PBEsol predicts that tetragonal Cs₃PtO₄ [I4/mmm, No. 139] has a lowest optical phonon at the zone centre (negative if imaginary) of 44.82 cm⁻¹.

r²SCAN+rVV10 gives the TiN(001)/ZrO2-terminated BaZrO₃(001) interface (remark: this method failed a lab check: a work of adhesion's change between two substrates) a work of separation of 0.90 J/m², a work of adhesion (at most twice the metal's surface energy) of 0.90 J/m² and a contact angle of 120 degrees.